{"compound": "rhombohedral TlSnBi", "space_group": "R3m", "method": "DFT (PBEsol)", "volume of the unit cell (hexagonal axes) [Å³]": 300.1, "number of atoms in the cell": 9}
{"compound": "spinel Fe2GaO4", "method": "PET-OMat-S (machine-learned potential)", "cell volume V [Å³]": 600.9, "number of formula units Z": 8, "volume per atom [Å³]": 10.73}
{"compound": "rhombohedral CaMgSn2S4", "space_group": "R-3m", "method": "r2SCAN+rVV10", "cell volume (hexagonal axes) [Å³]": 539.8, "number of formula units Z": 3}
{"compound": "cubic NaSrSnNbO6", "space_group": "F-43m", "method": "r2SCAN+rVV10", "unit cell volume [Å³]": 510.8, "number of atoms in the cell": 40}
{"compound": "Ga4PAs3", "space_group": "Amm2", "method": "DFT (PBEsol)", "unit cell volume [Å³]": 351.9, "number of atoms in the cell": 16}
{"compound": "Ta", "space_group": "Fd-3m", "method": "AM05", "unit cell volume (24 atoms) [Å³]": 437.7}
{"compound": "KTaF6", "space_group": "R-3m", "method": "r2SCAN0", "unit cell volume (hexagonal axes, 24 atoms) [Å³]": 370.8}
{"compound": "orthorhombic Ti5Pd", "space_group": "Cmmm", "method": "DFT (PBEsol)", "unit cell volume [Å³]": 191.6, "number of formula units Z": 2}